| crystal | symmetry | theory | volume of the unit cell [Å³] | number of formula units Z |
|---|---|---|---|---|
| CsKMg2F6 | P4/mmm, No. 123 | r²SCAN | 136.9 | 1 |